DFT results

α-zinc molybdate, electrons in the conduction band / HSE06+SOC / S (300 K, doping 1e+18 cm⁻³): -670 μV/K / S (300 K, doping 1e+19 cm⁻³): -472 μV/K / S (300 K, doping 1e+20 cm⁻³): -275 μV/K / S (300 K, doping 1e+21 cm⁻³): -89 μV/K
NaBrO2·3H2O (P-1), electrons / r2SCAN+SOC / S (300 K, doping 1e+18 cm⁻³): -646 μV/K / S (300 K, doping 1e+19 cm⁻³): -447 μV/K / S (300 K, doping 1e+20 cm⁻³): -250 μV/K / S (300 K, doping 1e+21 cm⁻³): -74 μV/K
Y3CuSnS7 (P6_3, #173), positive charge carriers (holes) / HSE06+SOC / S (300 K, doping 1e+18 cm⁻³): 555 μV/K / S (300 K, doping 1e+19 cm⁻³): 358 μV/K / S (300 K, doping 1e+20 cm⁻³): 172 μV/K / S (300 K, doping 1e+21 cm⁻³): 46 μV/K
Cs2KRhF6 (Fm-3m, #225), positive charge carriers (holes) / r2SCAN+SOC (remark: The holes are so heavy that they may hop rather than move in bands, which the calculation assumes) / S (300 K, doping 1e+18 cm⁻³): 811 μV/K / S (300 K, doping 1e+19 cm⁻³): 613 μV/K / S (300 K, doping 1e+20 cm⁻³): 414 μV/K / S (300 K, doping 1e+21 cm⁻³): 208 μV/K